Formula; Space group; Method; Result
BaSrMg4; Imm2; PBEsol; "unit cell volume 399.0 Å³; number of formula units Z 2"
Pt3Co3Fe2; P4mm; PBEsol; cell volume (Z = 1) 100.3 Å³
TiNa2Se3; C2/c; r2SCAN+rVV10; "volume of the unit cell 587.3 Å³; number of atoms in the cell 24; volume per atom 24.47 Å³"
NbHf2TiC4; Pmm2; optPBE-vdW; "cell volume 94.04 Å³; number of formula units Z 1"